[r2SCAN+rVV10] Tl2UPu2S6 (C2/m): magnitude of the U spin magnetic moment with spin-orbit coupling = 1.80 μB, magnitude of the Pu spin magnetic moment with spin-orbit coupling = 4.53 μB, total spin magnetic moment with spin-orbit coupling = 11.59 μB per formula unit
[r2SCAN] Ni5Pt3 (P4/mmm, tetragonal): magnitude of the Ni spin magnetic moment with spin-orbit coupling = 0.85 μB, magnitude of the Pt spin magnetic moment with spin-orbit coupling = 0.29 μB, total spin magnetic moment with spin-orbit coupling = 4.76 μB per formula unit
[r2SCAN] Ta6CrMn5 (Cmmm, orthorhombic): magnitude of the Cr spin magnetic moment with spin-orbit coupling = 0.33 μB, magnitude of the Mn spin magnetic moment with spin-orbit coupling = 0.12 μB, total spin magnetic moment with spin-orbit coupling = 0.51 μB per formula unit
[r2SCAN+U] Li2AgPuBr8 (P-1): magnitude of the Ag spin magnetic moment with spin-orbit coupling = 0.18 μB, magnitude of the Pu spin magnetic moment with spin-orbit coupling = 3.84 μB
[r2SCAN] Ti4GaSbN2 (P-6m2, hexagonal): magnitude of the Ti spin magnetic moment with spin-orbit coupling = 0.12 μB, total spin magnetic moment with spin-orbit coupling = 0.71 μB per formula unit
[r2SCAN+U] MnIrO4 (Cmmm): magnitude of the Mn spin magnetic moment with spin-orbit coupling = 3.07 μB, magnitude of the Ir spin magnetic moment with spin-orbit coupling = 0.52 μB, total spin magnetic moment with spin-orbit coupling = 2.22 μB per formula unit
[r2SCAN] K2LiPt2O6 (C2/m, monoclinic): magnitude of the Pt spin magnetic moment with spin-orbit coupling = 0.00 μB, total spin magnetic moment with spin-orbit coupling = 0.00 μB per formula unit
[r2SCAN+U] Cs2InPuCl6 (P21/c, monoclinic): magnitude of the Pu spin magnetic moment with spin-orbit coupling = 4.55 μB, total spin magnetic moment with spin-orbit coupling = 4.85 μB per formula unit
[r2SCAN+U+rVV10] FePtCl6 (C2/c, monoclinic): magnitude of the Fe spin magnetic moment with spin-orbit coupling = 3.61 μB
[r2SCAN+rVV10] Rb3Ce2AcS6 (C2/m): magnitude of the Ce spin magnetic moment with spin-orbit coupling = 0.99 μB
[r2SCAN] Sc3Co2RuSn3 (P-62m): magnitude of the Co spin magnetic moment with spin-orbit coupling = 1.28 μB
[r2SCAN+U+rVV10] Rb2TlTiCl6 (Pmmn, orthorhombic): magnitude of the Ti spin magnetic moment with spin-orbit coupling = 0.83 μB, total spin magnetic moment with spin-orbit coupling = 1.00 μB per formula unit